First-principles data

compound, space group, functional, result
Fe6Ti4O15, "P-1, #2", r2SCAN+U, closest Ti–O contact distance 1.84 Å; closest Fe–O contact distance 1.94 Å
Zr2Pd2In, "P4/mbm, #127", r²SCAN, closest Pd–Pd contact distance 2.74 Å; closest Zr–Pd contact distance 2.74 Å; closest Pd–In contact distance 2.96 Å
Ca6Pd5Au, "Immm, #71", r²SCAN, closest Ca–Pd contact distance 3.02 Å; closest Ca–Au contact distance 3.07 Å
Sc6RhBi2, "P-62m, #189", r²SCAN, closest Sc–Rh contact distance 2.70 Å; closest Sc–Bi contact distance 3.06 Å
La4AuSe3, "P2/c, #13", r2SCAN+rVV10, closest La–Se contact distance 3.04 Å; closest La–Au contact distance 3.06 Å
Ba2Ni2CuN2, Cmce, r²SCAN, closest Ni–N contact distance 1.78 Å; closest Cu–N contact distance 1.90 Å; closest Ba–N contact distance 2.83 Å
Sc4Pt5In, "P4/mmm, #123", r²SCAN, closest Sc–Pt contact distance 2.78 Å; closest Pt–In contact distance 2.89 Å
Ti2Cu4Zn, "Immm, #71", r²SCAN, closest Cu–Cu contact distance 2.48 Å; closest Ti–Ti contact distance 2.55 Å; closest Zn–Zn contact distance 2.55 Å
Ti2MoRh, "P4/mmm, #123", r²SCAN, closest Ti–Mo contact distance 2.69 Å; closest Ti–Rh contact distance 2.69 Å
LaAu2Zn2, "I4/mmm, #139", r²SCAN, closest Au–Zn contact distance 2.63 Å; closest La–Au contact distance 3.26 Å
CaNiO3, P63mc, r²SCAN, closest Ni–O contact distance 1.84 Å; closest Ca–O contact distance 2.41 Å
Ba2MnSe2F2, P-4m2, r²SCAN, closest Mn–Se contact distance 2.57 Å; closest Ba–F contact distance 2.63 Å
Cs4Y3UTe8, R-3m, r2SCAN+rVV10, closest Y–Te contact distance 3.11 Å; closest U–Te contact distance 3.17 Å; closest Cs–Te contact distance 3.74 Å
cubic Gd2Ge2O7, -, r²SCAN, closest Ge–O contact distance 1.92 Å; closest Gd–O contact distance 2.17 Å
ZrVS4, "C2/m, #12", r2SCAN+rVV10, closest V–S contact distance 2.41 Å; closest Zr–S contact distance 2.53 Å
Ca2Mn2Ni15, "R-3m, #166", r²SCAN, closest Ni–Ni contact distance 2.37 Å; closest Mn–Ni contact distance 2.51 Å; closest Ca–Ni contact distance 2.95 Å
Sc4Ag3Sn, "P4/mmm, #123", r²SCAN, closest Sc–Ag contact distance 2.96 Å; closest Sc–Sn contact distance 3.03 Å
Ir2MoGa, P4/mmm, r²SCAN, closest Ir–Ga contact distance 2.63 Å; closest Ir–Mo contact distance 2.73 Å
VCrPt2, Cmmm, r²SCAN, closest Cr–Pt contact distance 2.72 Å; closest V–Pt contact distance 2.72 Å
AgPd2Te3, "P-3m1, #164", r²SCAN, closest Pd–Te contact distance 2.61 Å; closest Ag–Pd contact distance 2.88 Å
Mg2Ir3Zn6, "C2/m, #12", r²SCAN, closest Zn–Zn contact distance 2.57 Å; closest Ir–Zn contact distance 2.62 Å; closest Mg–Zn contact distance 2.68 Å
NaBaP3O9·3H2O, P-1, r²SCAN, closest H–O contact distance 0.96 Å; closest P–O contact distance 1.48 Å; closest Na–O contact distance 2.34 Å; closest Ba–O contact distance 2.70 Å
CaTi2O(PO4)2, "Pnma, #62", r2SCAN+U, closest P–O contact distance 1.50 Å; closest Ti–O contact distance 1.89 Å; closest Ca–O contact distance 2.36 Å
CoAsO2Cl, P21/m, r2SCAN+U, closest As–O contact distance 1.82 Å; closest Co–O contact distance 2.14 Å; closest Co–Cl contact distance 2.39 Å